Simulation summary

We ran DFT (r2SCAN) on tetragonal YTiAsO (space group P4/nmm) and found that its daylight through a 10 nm film is 60 %, its width of hyperbolic range is 0.92 eV and its mean interband ε2 from 800 to 2500 nm is 4.1.
We ran r2SCAN+rVV10 on tetragonal CaSnSe2F (space group P4/nmm) and found that its daylight through a 10 nm film is 80 %, its width of hyperbolic range is 1.23 eV and its mean interband ε2 from 800 to 2500 nm is 0.38.
When La2NSe (space group R-3m) is calculated with DFT (r2SCAN), the daylight through a 10 nm film is 85 %, the width of hyperbolic range is 0.00 eV and the mean interband ε2 from 800 to 2500 nm is 8.9.
When orthorhombic Li2AgZnF8 (space group Cmmm) is calculated with DFT (r2SCAN), the daylight through a 10 nm film is 77 %, the width of hyperbolic range is 0.96 eV and the mean interband ε2 from 800 to 2500 nm is 1.2.
We ran DFT (r2SCAN) on trigonal Ba3ScSb2O9 (space group P-3m1) and found that its daylight through a 10 nm film is 87 %, its width of hyperbolic range is 0.67 eV and its mean interband ε2 from 800 to 2500 nm is 0.03.
When rhombohedral Cs2YHg3F12 (space group R-3m) is calculated with DFT (r2SCAN), the daylight through a 10 nm film is 96 %, the width of hyperbolic range is 0.38 eV and the mean interband ε2 from 800 to 2500 nm is 1.2.
When tetragonal Cs2KAg2Br7 (space group I4/mmm) is calculated with r2SCAN+rVV10, the daylight through a 10 nm film is 91 %, the width of hyperbolic range is 0.50 eV and the mean interband ε2 from 800 to 2500 nm is 5.4.
When orthorhombic BiSc2TeO8 (space group Cmmm) is calculated with DFT (r2SCAN), the daylight through a 10 nm film is 88 %, the width of hyperbolic range is 1.50 eV and the mean interband ε2 from 800 to 2500 nm is 0.01.
When SrCa2Zn2 (space group Cmmm) is calculated with DFT (r2SCAN), the daylight through a 10 nm film is 53 %, the width of hyperbolic range is 0.00 eV and the mean interband ε2 from 800 to 2500 nm is 28.
We ran r2SCAN+rVV10 on rhombohedral Ca2NiZn (space group R3m) and found that its daylight through a 10 nm film is 42 %, its width of hyperbolic range is 0.00 eV and its mean interband ε2 from 800 to 2500 nm is 22.
When tetragonal Ba2Sr (space group I4/mmm) is calculated with DFT (r2SCAN), the daylight through a 10 nm film is 56 %, the width of hyperbolic range is 0.00 eV and the mean interband ε2 from 800 to 2500 nm is 21.
When rhombohedral BiInS2 (space group R-3m) is calculated with r2SCAN+rVV10, the daylight through a 10 nm film is 43 %, the width of hyperbolic range is 1.27 eV and the mean interband ε2 from 800 to 2500 nm is 0.10.